Within DFT (r2SCAN), Ti2CoAs [P21/m] is found to have a quadrupole coupling size (As) of 13.1 MHz and a highest NQR line (As) of 6.91 MHz.